We ran DFT-r2SCAN on ErIr3B2 [P6/mmm] and found that its states at the Fermi level is 0.30 per eV per atom.
When Pd5Cu7 [C2/m] is calculated with DFT-r2SCAN, the plasma frequency is 5.68 eV, the rms Fermi velocity is 6.95 ×10⁵ m/s, the resistivity times mean free path is 11.2 ×10⁻¹⁶ Ω m², the lowest plasma frequency is 5.34 eV, the highest plasma frequency is 6.02 eV and the resistivity times mean free path along best axis is 10.1 ×10⁻¹⁶ Ω m².
We ran DFT-r2SCAN on YPd4ZnAl2 [R-3m] and found that its states at the Fermi level per eV per atom of its element (Y 4d) is 0.90, its states at the Fermi level per eV per atom of its element (Pd 4d) is 0.16, its states at the Fermi level per eV per atom of its element (Zn 3d) is 0.010 and its states at the Fermi level per eV per atom of its element (Al 3p) is 0.45.
We ran DFT-PBEsol on MgGa2O4 [Cmcm] and found that its shear modulus (Hill average) is 89.07 GPa, its Young's modulus (Hill average) is 231.1 GPa, its highest zone-centre vibration of the computed cell is 695.9 cm⁻¹, its Poisson's ratio (Hill average) is 0.297, its longitudinal speed of sound in a polycrystal is 7.344 km/s and its transverse speed of sound in a polycrystal is 3.943 km/s.